Computed values

Crystal  Symmetry  Case  Theory  Remark  Result  measured
cesium potassium arsenide (CsKAs)  No. 127  (001) facet  r2SCAN+rVV10  -  work function φ 1.7 eV  -
lithium tantalum oxide (LiTa3O8)  No. 15  (010) facet, top layer 2 O, then 2 O and Ta  r2SCAN  -  height of occupied surface states above the valence-band maximum (VBM) 0.14 eV; average surface stress (f_xx + f_yy)/2 (positive in tension) 0.9 N/m  -
NaBiPo2  No. 166  -  r2SCAN+rVV10 shifted to the HSE06 gap  -  refractive index in the long-wavelength limit 4.22; ε_∞ 17.8; optical constant n at 589 nm 5.49; birefringence in the long-wavelength limit 0.530; optical anisotropy Δn (589 nm) 0.628; direct-transition absorption onset at α = 1 × 10⁴ cm⁻¹ 1.04 eV  -
calcium samarium gallium oxide (CaSmGa3O7)  No. 35  -  r2SCAN  -  mass per unit volume 5.26 g/cm³; decomposition energy (negative if stable) 37 meV per atom  -
PtPdTe2Se2  No. 14  tellurium-site chlorine, sublattice concentration 1/8  SCAN+rVV10  -  computed energy gap between occupied and unoccupied states 0.000 eV  -
C12H16Te2  No. 4  -  r2SCAN+rVV10  -  E_hull 274 meV per atom; E_coh 4.39 eV atom⁻¹; mass per unit volume 2.23 g/cm³; formation enthalpy with spin-orbit coupling 0.104 eV atom⁻¹  -
gamma-pentaniobium trisilicide  -  Si 2p core-level photoemission, reference: silicon, in space group 227  r2SCAN  -  XPS binding energy referenced to E_F 98.49 eV; shift in binding energy -0.30 eV; initial-state shift -0.09 eV; final-state contribution to the core-level shift -0.21 eV  -
Sc2NiS  Cmcm  -  r2SCAN  -  formation energy -1.3 eV atom⁻¹  -
YAlSi2O7  No. 5  -  SG4  -  average electron effective mass 0.49 m_e  -
2H-silver iron oxide  -  (10-11) facet, top layer a half-occupied layer of Fe, then O, from the bulk band edges  r2SCAN+U  -  surface electron affinity (EA) 3.2 eV  -
γ-CuBe  -  (211) facet  PBEsol  -  work function φ 4.5 eV  -
SrAl2GeO6  C2/c  -  r2SCAN  -  K/μ 1.94; P-wave velocity V_P 5.13 km s⁻¹; transverse elastic wave velocity v_t 2.84 km s⁻¹; Debye-averaged speed of sound 3.16 km s⁻¹; T_D 392 K; minimum lattice contribution to the thermal conductivity 1.0 W/mK  -
CaAuSb  P63mc  -1.2% uniaxial strain along [1-100]  PET-OMat-S (machine-learned potential)  without LO-TO splitting  maximum zone-center phonon frequency (no LO-TO splitting) 190 1/cm  -
Ag2MgGeO4  No. 82  -  r2SCAN+rVV10  -  mean atomic volume 14 Å³/atom  -
barium scandium indium sulfide (Ba3Sc8In3S16)  No. 166  (0001) facet  r2SCAN+rVV10  -  work function φ 3.9 eV  -
rubidium cerium zirconium sulfide (Rb3Ce3ZrS8)  No. 166  -  r2SCAN+rVV10  -  E_hull 24 meV per atom; E_coh 5.13 eV atom⁻¹; mass per unit volume 3.76 g/cm³  -
strontium tin silicide (SrSnSi)  No. 12  -  r2SCAN  -  G 28.8 GPa; modulus of elasticity 71.1 GPa; transverse contraction ratio 0.23; mass per unit volume 4.49 g/cm³; inverse volume compressibility 43.9 GPa; A_U 0.24  -
Au4Zn8Ga  Pmm2  -  r2SCAN  -  4p-projected electron count per Ga site in the occupied bands 2.6; occupied Ga 4p band center relative to the Fermi level -4.05 eV  -
lanthanum cobalt palladium oxide (La2CoPdO6)  No. 14  -  r2SCAN+U  -  K/μ 2.76; P-wave velocity V_P 5.78 km s⁻¹; transverse elastic wave velocity v_t 2.86 km s⁻¹; Debye-averaged speed of sound 3.21 km s⁻¹; T_D 412 K; minimum lattice contribution to the thermal conductivity 1.2 W/mK  -
SrNi3Cu9  C2/m  -  r2SCAN  -  real permittivity ε′ at 633 nm -6.9; imaginary part of the dielectric function at 633 nm 18  -
scandium gallium germanide (Sc2GaGe)  No. 11  -  r2SCAN  -  magnitude of the Ge quadrupole coupling constant 19.5 MHz; highest Ge NQR frequency 3.24 MHz  -
ordered Ba0.5Sr0.5CuO2  No. 38  -  r2SCAN  -  one-dimensional rms displacement of Ba atoms at 0 K 0.035 Å; one-dimensional rms displacement of Sr atoms at 0 K 0.042 Å; one-dimensional rms displacement of Cu atoms at 0 K 0.041 Å; one-dimensional rms displacement of O atoms at 0 K 0.062 Å  -
zinc blende magnesium selenide  -  -  HSE06+D3  -  computed smallest direct gap 3.82 eV; computed band gap with SOC 3.68 eV; mass per unit volume 3.40 g/cm³; decomposition energy (negative if stable) 92 meV per atom  band gap 4.05 eV (zinc blende, 300 K), band gap 4.0 eV (zincblende); MgSe (cubic): density 4.2 g/cm³
intermetallic Sc2Pt2In  No. 71  -  r2SCAN  -  B_0 129 GPa  -